Calculated properties

Compound	Space group	Functional	Remark	Total magnetic moment [μB per formula unit]
rhombohedral NiAgBr$_3$	R$\bar{3}$, rhombohedral	r2SCAN+rVV10	-	0.00
Fe5Mn3	I4/mmm	LDA	another spin order may be lower	12.55
tetragonal HgTi	P4/nmm, tetragonal	MS2	-	0.49
tetragonal W$_3$TiSi$_8$	P4/mmm, tetragonal	r2SCAN	-	0.00